First-principles data

Within r²SCAN+rVV10, TlLaZnSe3 (Cmcm, orthorhombic) is found to have an electron mass (along a) of 0.24 m_e, an electron mass (along b) of 0.54 m_e and an electron mass (along c) of 0.72 m_e.
PdGa2Br8 (C2/m, monoclinic) was studied in r²SCAN+rVV10, where its electron mass (along b) equals 3.2 m_e and its electron mass (at 12° from [101]) equals 13 m_e.
Within r²SCAN+U, TlFeCrF6 (Cc) is found to have an electron mass (at 25° from a) of 5.4 m_e, an electron mass (along b) of 6.0 m_e and an electron mass (along [101]) of 7.5 m_e.
Within r²SCAN+U, NiMoO(PO4)2 (Pnma) is found to have an electron mass (along b) of 1.6 m_e, an electron mass (along a) of 15 m_e and an electron mass (along c) of 44 m_e.
RbZnMoF6 (Imma, orthorhombic) was studied in r²SCAN+U, where its electron mass (along b) equals 0.54 m_e, its electron mass (along a) equals 0.55 m_e and its electron mass (along c) equals 0.56 m_e.
K2HgZn2H6 (P-1, triclinic) was studied in r²SCAN, where its electron mass (at 5° from [011]) equals 0.21 m_e, its electron mass (at 10° from the normal to the bc plane) equals 1.0 m_e and its electron mass (at 9° from [01−1]) equals 17 m_e.
Within r²SCAN+U, MgFeSn2O6 (P1, triclinic) is found to have an electron mass (at 20° from b) of 0.30 m_e, an electron mass (at 17° from the normal to the bc plane) of 0.31 m_e and an electron mass (at 23° from the normal to the ab plane) of 0.32 m_e.
Rb3TbY2S6 (C2/m, monoclinic) was studied in r²SCAN+rVV10, where its electron mass (along a) equals 0.50 m_e, its electron mass (along b) equals 0.50 m_e and its electron mass (normal to the ab plane) equals 0.68 m_e.